* BaBiSnF7 (space group P-1): DFT (r2SCAN) density 5.95 g/cc, formation energy with respect to competing phases 30 meV/atom, atomization energy per atom 4.39 eV per atom
* Hf28.9Al11.3O29.9N29.9 glass: r2SCAN+rVV10 (remark: a learned potential made the glass) specific heat capacity in the harmonic approximation at 100 K 0.116 J g⁻¹ K⁻¹, specific heat capacity in the harmonic approximation at 150 K 0.172 J g⁻¹ K⁻¹, specific heat capacity in the harmonic approximation at 200 K 0.220 J g⁻¹ K⁻¹, specific heat capacity in the harmonic approximation at 250 K 0.257 J g⁻¹ K⁻¹, specific heat capacity in the harmonic approximation at 300 K 0.285 J g⁻¹ K⁻¹, specific heat capacity in the harmonic approximation at 400 K 0.322 J g⁻¹ K⁻¹
* CuCNS (space group P63mc), +0.5% biaxial strain in the (10-10) plane: DFT (PBEsol) lowest Γ-point phonon frequency excluding acoustic modes (imaginary reported as negative) 31.92 cm⁻¹, average ε_∞ 5.029, isotropically averaged refractive index n(λ → ∞) 2.243
* triiron boride (Fe3B) (space group Pnma), +1.5% uniaxial strain along [001]: DFT (r2SCAN) net magnetic moment μ 1.71 μB/atom
* palmierite-type strontium orthovanadate, holes: r2SCAN with spin–orbit coupling S at carrier concentration 1e+18 cm⁻³ and T = 300 K 770 μV/K, S at carrier concentration 1e+19 cm⁻³ and T = 300 K 572 μV/K, S at carrier concentration 1e+20 cm⁻³ and T = 300 K 374 μV/K, S at carrier concentration 1e+21 cm⁻³ and T = 300 K 181 μV/K
* MnIn (space group P6/mmm), +2% uniaxial strain along [11-20]: MS1 N(E) within ~0.2 eV of E_F 0.550 states/eV per atom, spin polarization P close to the Fermi level -47.95 %, maximum local spin moment 3.779 μ_B
* Ir6Al2B, (111) film, about 9 Å thick (on the ordered crystal's own axes), with In for the outermost Al: DFT (r2SCAN) work function 5.06 eV
* cubic perovskite BaFeO3: DFT (r2SCAN) density 6.55 g/cc, formation energy with respect to competing phases 67 meV/atom, atomization energy per atom 5.24 eV per atom, density of states at the Fermi level 0.11 per eV per atom [measured: BaFeO3 (perovskite type): density = 6.303 g/cm³ (X-ray cell volume)]